1. In2La3Zn (#123): vdW-DF3-opt1 calculated band gap 0.00 eV
2. MgV5O12 (P1): DFT-HSE06 calculated band gap 1.70 eV
3. Br6CsI (#166): DFT-HSE06 calculated band gap 1.92 eV
4. Sr2ZrVO6 (P21/c): r2SCAN+U calculated band gap 0.77 eV